## FeCo5 [Cmmm, orthorhombic]
DFT (r2SCAN) results
Fe 3d PDOS per atom integrated over occupied states: 6.7
centre of gravity of the occupied Fe 3d states with respect to the Fermi energy: -3.11 eV
Co 3d PDOS per atom integrated over occupied states: 7.8
centre of gravity of the occupied Co 3d states with respect to the Fermi energy: -2.84 eV

## Sc5SbBi4 [Immm, orthorhombic], neutral bismuth vacancy (site 2 of 2), supercell of 30 atoms
DFT (PBEsol) results
DOS within ~0.4 eV of E_F: 0.341 states/eV per atom

## La2Cl3 [C2/m]
r2SCAN+rVV10 results
ΔE_f: -2.27 eV atom⁻¹

## LaNb2O6Cl [Pnma, orthorhombic]
DFT (r2SCAN) results
CBM effective mass: 0.96 m_0

## BaGa2B2O7 [Cmcm, orthorhombic]
DFT (r2SCAN) results
rms atomic displacement of barium per Cartesian direction at 0 K: 0.038 Å
rms atomic displacement of gallium per Cartesian direction at 0 K: 0.038 Å
rms atomic displacement of boron per Cartesian direction at 0 K: 0.054 Å
rms atomic displacement of oxygen per Cartesian direction at 0 K: 0.059 Å

## Mg7Zn3O10 [Pmmn]
a search for surface states (r2SCAN) results
remark: may differ on a face or cut of like energy
theoretical part of the energy gap E_g taken up by surface states: 0.32 eV
theoretical extension of filled surface states into the gap from the valence band edge: 0.00 eV
theoretical in-gap extent of unoccupied surface states below the bulk CBM: 0.32 eV

## AgTiF5 [Immm, orthorhombic], holes
r2SCAN + SOC results
S at carrier concentration 1e+18 cm⁻³ and T = 300 K: 761 μV K⁻¹
S at carrier concentration 1e+19 cm⁻³ and T = 300 K: 563 μV K⁻¹
S at carrier concentration 1e+20 cm⁻³ and T = 300 K: 366 μV K⁻¹
S at carrier concentration 1e+21 cm⁻³ and T = 300 K: 181 μV K⁻¹

## Co3ZnAl2 [P4/mmm, tetragonal]
DFT (r2SCAN) results
logarithmic volume derivative of the magnetic moment: 11.6
bulk modulus: 145 GPa

## Na3VF6 [P21/c]
r2SCAN+U results
E_hull: 0.0 meV per atom
mass per unit volume: 3.15 g/cm^3
measured: density = 3.09 g/cm³ (cryolite, powder)

## TiW7 [Im-3m]
PBEsol + SOC results
maximum phonon energy: 39 meV

## Sr6Co5O15 [R32, rhombohedral]
DFT (r2SCAN) results
mass per unit volume: 5.49 g/cm^3
energy relative to competing phases: -1 meV per atom
cohesive energy: 5.14 eV atom⁻¹
electronic density of states at the Fermi level N(E_F): 0.26 per eV per atom

## SrMg2InSn [I4mm, tetragonal]
DFT (r2SCAN) results
B_0: 42 GPa

## Ba2GaNbO6 [Fm-3m, cubic], temp. 300 K
DFT (r2SCAN) results
frequency below which phonons contribute 50% of κ_L: 79 1/cm
frequency below which phonons contribute 90% of κ_L: 278 1/cm

## ordered MgSn0.5Si0.5N2 [I-42m, tetragonal], holes
r2SCAN + SOC results
S at carrier concentration 1e+18 cm⁻³ and T = 300 K: 636 μV K⁻¹
S at carrier concentration 1e+19 cm⁻³ and T = 300 K: 437 μV K⁻¹
S at carrier concentration 1e+20 cm⁻³ and T = 300 K: 239 μV K⁻¹
S at carrier concentration 1e+21 cm⁻³ and T = 300 K: 61 μV K⁻¹

## ordered LiTa0.5Nb0.5O3 [R3, rhombohedral], temp. 600 K
DFT (r2SCAN) results
frequency below which phonons contribute 50% of κ_L: 77 1/cm
frequency below which phonons contribute 90% of κ_L: 283 1/cm

## TiNi3SiGe [P-6m2, hexagonal]
rSCAN results
DOS within ~0.2 eV of E_F: 0.669 states/eV per atom